* CdZn4S5 (R3m): r2SCAN meta-GGA cell volume V (hexagonal axes) 619.5 Å³, number of atoms in the cell 30, volume per atom 20.65 Å³
* CaCo2Si2 (I4/mmm): r2SCAN meta-GGA cell volume V 147.8 Å³, number of formula units Z 2, volume per atom 14.78 Å³
* Mg$_{3}$CdS$_{3}$Se (Cm): r2SCAN+SOC cell volume V (16 atoms) 387.1 Å³, volume per atom 24.20 Å³
* L11 NiCu: DFT (PBEsol) cell volume V (hexagonal axes, 6 atoms) 64.65 Å³